Simulation summary

r2SCAN+rVV10 gives a film of Si2N2O(010) on BaSnO3(100) a work of separation of 2.27 J/m², a shortest distance across of 1.66 Å and an interface dipole of 1.91 eV.
rVV10 gives tetragonal zircon VBiO4 [No. 141] a formation energy of -2.1 eV/atom.
r²SCAN predicts that Na2S2O3 [No. 14] has a formation energy of -1.6 eV/atom. Experiment gives it a formation enthalpy of -256.3 kcal/mol.
r²SCAN predicts that In2Pt2La [No. 11] has an electrons per atom (filled shells, In 5s) of 1.1, a band centre from the Fermi level (filled shells, In 5s) of -5.97 eV, an electrons per atom (filled shells, In 5p) of 2.0 and a band centre from the Fermi level (filled shells, In 5p) of -3.21 eV.
r2SCAN+U predicts that CaCuO2 [P4/mmm] has a calculated band gap of 0.8 eV. Experiment gives it a band gap of 1.5 eV.
r2SCAN with spin–orbit coupling gives electrons as charge carriers in HfCu2SeS2 [No. 12] (remark: The undoped crystal's own electrons and holes change the coefficient by 10 μV/K or more up to 10¹⁸ per cm³ at 900 K, and the second set's often at heavier doping and lower temperature too. Those values hang on the gap, and on giving electrons and holes the same relaxation time. r2SCAN usually makes a gap too narrow) a Seebeck coefficient at 300 K (doping 1e+18 per cm³) of -504 μV/K, a Seebeck coefficient at 300 K (doping 1e+19 per cm³) of -309 μV/K, a Seebeck coefficient at 300 K (doping 1e+20 per cm³) of -140 μV/K and a Seebeck coefficient at 300 K (doping 1e+21 per cm³) of -21 μV/K.
r2SCAN+rVV10 gives C23H19N3S2 [No. 5] an electrons per atom (filled shells, C 2p) of 2.8, a band centre from the valence band top (filled shells, C 2p) of -4.70 eV, an electrons per atom (filled shells, H 1s) of 0.7, a band centre from the valence band top (filled shells, H 1s) of -5.51 eV, an electrons per atom (filled shells, N 2p) of 3.5 and a band centre from the valence band top (filled shells, N 2p) of -3.40 eV.
SOGGA11 predicts that 24R-SiC [R3m] has a calculated widest gap near the Fermi level of 1.554 eV and a calculated gap between filled and empty levels of 1.554 eV. As measured, SiC (R3m) has a band gap of 2.73 eV (24R, 8 K, exciton energy gap).